Simulation summary

| Compound | Symmetry | Functional | Result |
|---|---|---|---|
| Sr$_{3}$Fe$_{2}$RhO$_{9}$ | P$\bar{3}$m1, no. 164 | r2SCAN+U | hole mass (in the ab plane) 1.5 m_e; hole mass (along c) 1.9 m_e |
| β-Ag$_{3}$VO$_{4}$ | - | r2SCAN meta-GGA | hole mass (in the ab plane) 1.6 m_e; hole mass (along c) 2.8 m_e |
| Tl$_{2}$SeO$_{3}$ | C2/m, no. 12 | r2SCAN+rVV10 | hole mass (at 10° from c) 0.80 m_e; hole mass (at 10° from the normal to the bc plane) 2.1 m_e; hole mass (along b) 3.2 m_e |
| Rb$_{2}$(SH)I | P2$_{1}$/m, no. 11 | r2SCAN+rVV10 | hole mass (along b) 3.4 m_e; hole mass (at 7° from [101]) 6.1 m_e; hole mass (at 23° from a) 8.6 m_e |
| Y$_{2}$HfS$_{5}$ | Pnma, no. 62 | r2SCAN meta-GGA | hole mass (along c) 0.56 m_e; hole mass (along b) 0.82 m_e; hole mass (along a) 1.0 m_e |
| Ba$_{2}$CuZnCr$_{2}$F$_{14}$ | C2/c, no. 15 | r2SCAN+U | hole mass (along b) 31 m_e |
| Y(SeO4)Cl | C2/m | r2SCAN meta-GGA | hole mass (along c) 0.52 m_e |
| Cs3La2DyTe6 | C2/m | r2SCAN+rVV10 | hole mass (along a) 0.53 m_e; hole mass (along b) 0.54 m_e; hole mass (normal to the ab plane) 3.0 m_e |
| C$_{8}$H$_{17}$ClF$_{2}$N$_{3}$O$_{2}$P | P$\bar{1}$, no. 2 | r2SCAN+rVV10 | hole mass (at 19° from [10−1]) 19 m_e |
| B-type AlP3O9 | P21/c | r2SCAN meta-GGA | hole mass (at 9° from c) 6.9 m_e; hole mass (at 9° from the normal to the bc plane) 12 m_e; hole mass (along b) 17 m_e |
| C$_{12}$H$_{20}$Cl$_{2}$CuN$_{4}$O$_{12}$ | P$\bar{1}$, no. 2 | r2SCAN+rVV10 | hole mass (at 8° from [110]) 47 m_e |
| KLiFe$_{2}$Br$_{8}$ | P$\bar{3}$, no. 147 | r2SCAN+U+rVV10 | hole mass (in the ab plane) 4.5 m_e; hole mass (along c) 3.6 m_e |
| NaBiMoReO8 | I-4 | r2SCAN+U | hole mass (in the ab plane) 2.4 m_e |
| Ca$_{2}$MgMoO$_{6}$ | C2/m, no. 12 | r2SCAN meta-GGA | hole mass (along c) 1.5 m_e; hole mass (along b) 1.6 m_e; hole mass (normal to the bc plane) 14 m_e |
| Ba$_{4}$OSe$_{3}$ | Pmm2, no. 25 | r2SCAN+rVV10 | hole mass (along a) 0.56 m_e; hole mass (along b) 2.4 m_e; hole mass (along c) 2.4 m_e |
| SrTiV$_{2}$O$_{8}$ | C2/c, no. 15 | r2SCAN meta-GGA | hole mass (along b) 1.8 m_e; hole mass (at 4° from c) 4.1 m_e; hole mass (at 4° from the normal to the bc plane) 24 m_e |
| NbVO$_{4}$ | C2, no. 5 | r2SCAN+U | hole mass (along a) 0.81 m_e; hole mass (along b) 0.91 m_e; hole mass (normal to the ab plane) 6.8 m_e |
| NiMnP$_{2}$O$_{7}$ | C2, no. 5 | r2SCAN+U | hole mass (along b) 9.2 m_e; hole mass (at 31° from the normal to the bc plane) 14 m_e |
| CsAcO$_{2}$ | P6$_{3}$/mmc, no. 194 | r2SCAN meta-GGA | hole mass (in the ab plane) 2.4 m_e; hole mass (along c) 8.1 m_e |
| C8H2Cl2N2O2 | Pnma | r2SCAN+rVV10 | hole mass (along c) 3.9 m_e; hole mass (along b) 8.4 m_e; hole mass (along a) 18 m_e |
| Na3Ac2USe6 | C2/m | r2SCAN+rVV10 | hole mass (along b) 0.34 m_e; hole mass (at 20° from the normal to the ab plane) 42 m_e |
| TlPbYCl6 | P-31c | r2SCAN+rVV10 | hole mass (in the ab plane) 1.1 m_e; hole mass (along c) 2.2 m_e |
| Co$_{5}$Mn$_{3}$O$_{16}$ | Cm, no. 8 | r2SCAN+U | hole mass (along b) 4.6 m_e; hole mass (at 14° from [101]) 34 m_e |
| C$_{14}$H$_{10}$O$_{2}$N$_{2}$Cl$_{2}$ | P$\bar{1}$, no. 2 | r2SCAN+rVV10 | hole mass (at 4° from b) 3.0 m_e; hole mass (at 4° from the normal to the bc plane) 3.9 m_e; hole mass (at 3° from the normal to the ab plane) 34 m_e |